Simulation summary

1. SnSi$_3$ [R3m]: PBEsol ρ 3.613 g/cm3, mean NN distance 2.411 Å, cell length a 4.034 Å, lattice parameter c 19.86 Å, avg. NN distance at the Sn site (4 neighbors) 2.543 Å
2. GaBP2 [P-4m2]: PBEsol lowest optical-branch frequency at the BZ center (negative for an imaginary mode) 82.54 cm^-1, isotropic average of the lattice thermal conductivity tensor at 300 K 48.75 W/m-K, lattice thermal conductivity perpendicular to the c axis at 300 K 56.95 W/m-K, κ$_L$ along the c axis at 300 K 32.35 W/m-K, isotropic average of the lattice thermal conductivity tensor at 300 K in the absence of isotopic disorder 51.58 W/m-K